Calculated properties

formula	symmetry	system	functional	remark	formation energy (E_F = E_g/2) [eV]
LaTaO4	Cmc21	Ta on La's site, in the growth that favours it most	r2SCAN with HSE06 band edges	The perfect crystal gains by a distortion that a defect or a carrier set off in another calculation, so it is probably unstable at 0 K, and these numbers are for the undistorted form	-2.10